Simulation summary

At the r2SCAN level, cubic YNiPdIn (F-43m) shows a calculated E_gap of 0.00 eV.

According to HSE06+D3, trigonal HfW2Se8 (P-3m1) has a calculated E_gap of 1.00 eV.

At the DD-r²SCANH level, tetragonal ordered Hg0.5Zn0.5C2N2S2 (I-4) shows a calculated E_gap of 4.88 eV.

According to LDA, orthorhombic K3Na6AsP2 (Immm) has a calculated E_gap of 0.97 eV.